First-principles data

compound  space group  method  result
CsLaTe$_{2}$  R3m, no. 160  r2SCAN meta-GGA  conventional cell volume (hexagonal axes, 12 atoms) 529.0 Å³; volume per atom 44.08 Å³
Rh$_{4}$NiAu  P4/mmm, no. 123  HSE06 hybrid DFT  cell volume 82.29 Å³; number of atoms in the cell 6
LaNiAl  P-62m, no. 189  DFT (PBEsol)  unit cell volume 174.2 Å³; number of formula units Z 3; volume per atom 19.35 Å³
Pb$_{4}$Zr$_{3}$O$_{10}$  I4/mmm, no. 139  HSE06 hybrid DFT  cell volume 504.5 Å³; number of atoms in the cell 34
TmZrGa$_{4}$  I-4m2, no. 119  r2SCAN meta-GGA  volume of the conventional unit cell (24 atoms) 447.1 Å³
NaTlSeTe  I2$_{1}$2$_{1}$2$_{1}$, no. 24  r2SCAN meta-GGA  cell volume 568.2 Å³; number of atoms in the cell 16; volume per atom 35.51 Å³
LiN  P4/mbm, no. 127  r2SCAN meta-GGA  unit cell volume 74.72 Å³; number of atoms in the cell 8; volume per atom 9.340 Å³
MgZnO$_{2}$  R-3m, no. 166  DFT-LDA  cell volume (hexagonal axes, 12 atoms) 112.4 Å³